First-principles data

NH4VO2(SO4)·3H2O (P2_1, monoclinic), holes in the valence band by HSE06 with spin–orbit coupling (remark: The holes are so heavy that they may hop rather than move in bands, which the calculation assumes) → Seebeck coefficient S at T = 600 K and doping concentration 1e+18 cm⁻³ 822 μV/K, Seebeck coefficient S at T = 600 K and doping concentration 1e+19 cm⁻³ 623 μV/K, Seebeck coefficient S at T = 600 K and doping concentration 1e+20 cm⁻³ 425 μV/K, Seebeck coefficient S at T = 600 K and doping concentration 1e+21 cm⁻³ 224 μV/K
BaSi2P2 (P4_2mc, tetragonal), holes in the valence band by r²SCAN with spin–orbit coupling (remark: The undoped crystal's own electrons and holes change the coefficient by 10 μV/K or more up to 10¹⁸ per cm³ at 900 K, and the second set's often at heavier doping and lower temperature too. Those values hang on the gap, and on giving electrons and holes the same relaxation time. r2SCAN usually makes a gap too narrow. HSE06 gives these bands a gap of 1.33 eV) → Seebeck coefficient S at T = 600 K and doping concentration 1e+18 cm⁻³ 445 μV/K, Seebeck coefficient S at T = 600 K and doping concentration 1e+19 cm⁻³ 252 μV/K, Seebeck coefficient S at T = 600 K and doping concentration 1e+20 cm⁻³ 99 μV/K, Seebeck coefficient S at T = 600 K and doping concentration 1e+21 cm⁻³ 53 μV/K
Ba5Au2O8 (I4/mmm), holes by HSE06 with spin–orbit coupling → Seebeck coefficient S at T = 600 K and doping concentration 1e+18 cm⁻³ 724 μV/K, Seebeck coefficient S at T = 600 K and doping concentration 1e+19 cm⁻³ 526 μV/K, Seebeck coefficient S at T = 600 K and doping concentration 1e+20 cm⁻³ 330 μV/K, Seebeck coefficient S at T = 600 K and doping concentration 1e+21 cm⁻³ 152 μV/K
Ag3WO3F3 (R3, rhombohedral), electrons in the conduction band by r²SCAN with spin–orbit coupling → Seebeck coefficient S at T = 600 K and doping concentration 1e+18 cm⁻³ -538 μV/K, Seebeck coefficient S at T = 600 K and doping concentration 1e+19 cm⁻³ -341 μV/K, Seebeck coefficient S at T = 600 K and doping concentration 1e+20 cm⁻³ -159 μV/K, Seebeck coefficient S at T = 600 K and doping concentration 1e+21 cm⁻³ -48 μV/K
calcium bismuth oxide CaBiO3 (R3, rhombohedral), electrons in the conduction band by HSE06 with spin–orbit coupling → Seebeck coefficient S at T = 600 K and doping concentration 1e+18 cm⁻³ -754 μV/K, Seebeck coefficient S at T = 600 K and doping concentration 1e+19 cm⁻³ -556 μV/K, Seebeck coefficient S at T = 600 K and doping concentration 1e+20 cm⁻³ -359 μV/K, Seebeck coefficient S at T = 600 K and doping concentration 1e+21 cm⁻³ -173 μV/K
barium tantalum selenide BaTaSe3 (P6_3/mmc, hexagonal), electrons in the conduction band by r²SCAN with spin–orbit coupling (remark: The undoped crystal's own electrons and holes change the coefficient by 10 μV/K or more up to 10²¹ per cm³ at 300 K, up to 10²¹ at 600 K and up to 10²¹ at 900 K, and the second set's often at heavier doping and lower temperature too. Those values, of which some even have their sign reversed, hang on the overlap, and on giving electrons and holes the same relaxation time. r2SCAN can close a real gap) → Seebeck coefficient S at T = 600 K and doping concentration 1e+18 cm⁻³ 4 μV/K, Seebeck coefficient S at T = 600 K and doping concentration 1e+19 cm⁻³ 5 μV/K, Seebeck coefficient S at T = 600 K and doping concentration 1e+20 cm⁻³ 6 μV/K, Seebeck coefficient S at T = 600 K and doping concentration 1e+21 cm⁻³ 12 μV/K
magnesium beryllium telluride MgBe2Te3 (Cc, monoclinic), electrons in the conduction band by r²SCAN with spin–orbit coupling → Seebeck coefficient S at T = 600 K and doping concentration 1e+18 cm⁻³ -492 μV/K, Seebeck coefficient S at T = 600 K and doping concentration 1e+19 cm⁻³ -300 μV/K, Seebeck coefficient S at T = 600 K and doping concentration 1e+20 cm⁻³ -155 μV/K, Seebeck coefficient S at T = 600 K and doping concentration 1e+21 cm⁻³ -56 μV/K
Rb2PtF6 (rubidium hexafluoroplatinate(IV)) (P-3m1, trigonal), holes in the valence band by HSE06 with spin–orbit coupling (remark: The holes are so heavy that they may hop rather than move in bands, which the calculation assumes) → Seebeck coefficient S at T = 600 K and doping concentration 1e+18 cm⁻³ 834 μV/K, Seebeck coefficient S at T = 600 K and doping concentration 1e+19 cm⁻³ 636 μV/K, Seebeck coefficient S at T = 600 K and doping concentration 1e+20 cm⁻³ 437 μV/K, Seebeck coefficient S at T = 600 K and doping concentration 1e+21 cm⁻³ 233 μV/K
PbSb2Te4 (R-3m, rhombohedral), holes in the valence band by HSE06 with spin–orbit coupling → Seebeck coefficient S at T = 600 K and doping concentration 1e+18 cm⁻³ 85 μV/K, Seebeck coefficient S at T = 600 K and doping concentration 1e+19 cm⁻³ 271 μV/K, Seebeck coefficient S at T = 600 K and doping concentration 1e+20 cm⁻³ 171 μV/K, Seebeck coefficient S at T = 600 K and doping concentration 1e+21 cm⁻³ 60 μV/K
barium calcium bismuth arsenide BaCa2BiAs (P4mm, tetragonal), holes in the valence band by HSE06 with spin–orbit coupling → Seebeck coefficient S at T = 600 K and doping concentration 1e+18 cm⁻³ 615 μV/K, Seebeck coefficient S at T = 600 K and doping concentration 1e+19 cm⁻³ 418 μV/K, Seebeck coefficient S at T = 600 K and doping concentration 1e+20 cm⁻³ 229 μV/K, Seebeck coefficient S at T = 600 K and doping concentration 1e+21 cm⁻³ 85 μV/K
wurtzite beryllium selenide (P6_3mc, hexagonal), electrons in the conduction band by HSE06 with spin–orbit coupling → Seebeck coefficient S at T = 600 K and doping concentration 1e+18 cm⁻³ -696 μV/K, Seebeck coefficient S at T = 600 K and doping concentration 1e+19 cm⁻³ -498 μV/K, Seebeck coefficient S at T = 600 K and doping concentration 1e+20 cm⁻³ -308 μV/K, Seebeck coefficient S at T = 600 K and doping concentration 1e+21 cm⁻³ -141 μV/K
Ti3O3N2 (Cm), holes by HSE06 with spin–orbit coupling → Seebeck coefficient S at T = 600 K and doping concentration 1e+18 cm⁻³ 748 μV/K, Seebeck coefficient S at T = 600 K and doping concentration 1e+19 cm⁻³ 550 μV/K, Seebeck coefficient S at T = 600 K and doping concentration 1e+20 cm⁻³ 356 μV/K, Seebeck coefficient S at T = 600 K and doping concentration 1e+21 cm⁻³ 184 μV/K